Calculated properties

## Rb2CaMgAs2 (space group P-4m2)
r²SCAN results
lowest optical phonon at the zone centre (negative if imaginary): 62.37 cm⁻¹
mean lattice thermal conductivity at 300 K: 1.485 W/(m K)
lattice thermal conductivity across the c axis at 300 K: 1.737 W/(m K)
lattice thermal conductivity along the c axis at 300 K: 0.980 W/(m K)
mean lattice thermal conductivity at 300 K with a single isotope of each element: 1.496 W/(m K)

## Bi₃SbSe₆ (space group R3m)
HSE06+D3(BJ) results
lowest optical phonon at the zone centre (negative if imaginary): 21.28 cm⁻¹

## NbGa (space group Cmcm), (010) in-plane biaxial strain of -0.5%
HSEsol results
lowest optical phonon at the zone centre (negative if imaginary): 94.41 cm⁻¹

## Sn₃Si₇ (space group I4̄m2), at 1.5 GPa
PBEsol results
lowest optical phonon at the zone centre (negative if imaginary): 24.85 cm⁻¹

## InGa₃PSb₂As (space group Pmm2), under uniaxial strain of -2% in the [001] direction
LDA results
lowest optical phonon at the zone centre (negative if imaginary): 53.38 cm⁻¹

## chalcopyrite MgSnP₂
PBEsol results
lowest optical phonon at the zone centre (negative if imaginary): 80.40 cm⁻¹

## CaMgTl2BrCl5 (space group P1), at 4 GPa
r²SCAN results
lowest optical phonon at the zone centre (negative if imaginary): 37.10 cm⁻¹
mean electronic relative permittivity: 3.708
long-wavelength refractive index (mean over directions): 1.926

## MoRu₂Ni₂ (space group I4mm)
HSE06 results
lowest optical phonon at the zone centre (negative if imaginary): 111.8 cm⁻¹